Simulation summary

- Li$_{4}$CaEuPb$_{2}$ in P4/mmm, No. 123: r2SCAN meta-GGA conventional cell volume 176.3 Å³, number of formula units Z 1
- Zn$_{3}$Ti$_{2}$O$_{7}$ in Cmc2$_{1}$, No. 36: r2SCAN meta-GGA unit-cell volume 488.6 Å³, number of formula units Z 4, volume per atom 10.18 Å³
- BaSrCu$_{4}$O$_{4}$ in I$\bar{4}$m2, No. 119: r2SCAN+U volume of the unit cell 310.8 Å³, number of atoms in the cell 20, volume per atom 15.54 Å³
- ZrTaAl$_{4}$ in F$\bar{4}$3m, No. 216: BEEF-vdW volume of the conventional unit cell (Z = 4) 400.4 Å³
- BiCuSe$_{2}$ in R$\bar{3}$m, No. 166: r2SCANh unit-cell volume (hexagonal axes) 269.3 Å³, number of formula units Z 3, volume per atom 22.44 Å³
- copper cadmium germanium selenide in Aem2, No. 39: SevenNet-l3i5 (machine-learned potential) conventional cell volume 765.9 Å³, number of atoms in the cell 32
- Ba2SrMn2O8 in R-3m: HSE06 hybrid DFT unit-cell volume (hexagonal axes) 589.5 Å³, number of formula units Z 3
- Al$_{4}$BSb$_{5}$ in R3m, No. 160: r2SCAN meta-GGA unit cell volume (hexagonal axes, 30 atoms) 818.8 Å³, volume per atom 27.29 Å³
- sodium sulfide in P$\bar{6}$2m, No. 189: r2SCAN meta-GGA conventional cell volume (Z = 3) 188.5 Å³
- BaPt$_{2}$InSn in P2$_{1}$/m, No. 11: GGA-PBEsol volume of the unit cell 237.7 Å³, number of formula units Z 2
- La$_{2}$PdO$_{2}$ in I4/mmm, No. 139: r2SCAN meta-GGA cell volume 206.7 Å³, number of formula units Z 2
- HfSe$_{2}$S in Pnma, No. 62: r2SCAN+rVV10 unit-cell volume 356.8 Å³, number of atoms in the cell 16
- BiSbS$_{3}$ in R3m, No. 160: PBE+D3(BJ) unit cell volume (hexagonal axes, Z = 3) 367.1 Å³
- AuInSe$_{2}$ in P$\bar{4}$m2, No. 115: MACE-MPA-0+D3(BJ) (machine-learned potential) conventional cell volume 110.3 Å³, number of formula units Z 1
- HfZr$_{5}$N$_{6}$ in C2/m, No. 12: r2SCAN meta-GGA unit-cell volume 287.5 Å³, number of formula units Z 2, volume per atom 11.98 Å³
- HfTiZr$_{2}$O$_{8}$ in C222, No. 21: GGA-PBE unit-cell volume (24 atoms) 330.2 Å³
- niobium carbide in P$\bar{6}$m2, No. 187: r2SCAN meta-GGA unit cell volume (Z = 1) 23.20 Å³, volume per atom 11.60 Å³
- Pt$_{2}$Al$_{3}$ in I4/mmm, No. 139: rev-vdW-DF2 unit cell volume 149.2 Å³, number of atoms in the cell 10
- Mg$_{2}$CdZnTe$_{4}$ in P$\bar{4}$m2, No. 115: GGA-PBEsol volume of the unit cell 257.5 Å³, number of atoms in the cell 8
- BaCa2Sn in Cmcm: PET-OMat-S (machine-learned potential) unit cell volume (16 atoms) 644.6 Å³
- ErAlH$_{6}$ in R$\bar{3}$m, No. 166: SevenNet-l3i5 (machine-learned potential) unit cell volume (hexagonal axes, Z = 3) 200.9 Å³
- TiNb$_{2}$Mo$_{3}$ in Cmmm, No. 65: MACE-MPA-0 (machine-learned potential) volume of the unit cell (Z = 2) 200.3 Å³
- NiCuSb$_{4}$ in P2$_{1}$/c, No. 14: r2SCAN meta-GGA volume of the conventional unit cell 256.7 Å³, number of formula units Z 2
- La$_{2}$Cu$_{11}$Zn$_{6}$ in R$\bar{3}$m, No. 166: r2SCAN meta-GGA cell volume V (hexagonal axes) 840.8 Å³, number of formula units Z 3
- BaPdGe2 in Pmmn: r2SCAN+rVV10 volume of the unit cell (Z = 2) 190.5 Å³, volume per atom 23.81 Å³
- bismuth antimonate in Cmmm, No. 65: PBE+D3 volume of the unit cell 178.8 Å³, number of atoms in the cell 12
- silicon monoselenide in P2$_{1}$/c, No. 14: r2SCAN+rVV10 volume of the unit cell (Z = 4) 195.8 Å³
- vacancy-ordered double perovskite cesium zirconium bromide: DFT-LDA unit cell volume 1152 Å³, number of atoms in the cell 36
- Zr$_{5}$Si$_{3}$O in P6$_{3}$/mcm, No. 193: r2SCAN meta-GGA unit cell volume 302.4 Å³, number of atoms in the cell 18
- Ba$_{3}$AsI$_{2}$ in C2/m, No. 12: r2SCAN+rVV10 unit-cell volume (Z = 4) 981.6 Å³
- Y2Mn3RuSi4 in C222: HISS (remark: doubtful) unit cell volume (20 atoms) 346.5 Å³
- InAl3O6 in R-3: r2SCAN+D3(BJ)-ATM unit cell volume (hexagonal axes) 567.1 Å³, number of formula units Z 6